crystal, symmetry, functional, remark, net magnetic moment [μB/formula unit]
VTiHfSe6, "P3m1, No. 156", r²SCAN+rVV10, another spin order may be lower, 1.09